DFT results

With optB86b-vdW, we obtain for cinnabar-type mercuric telluride a volume of the conventional unit cell of 186.2 Å³ and a number of atoms in the cell of 6.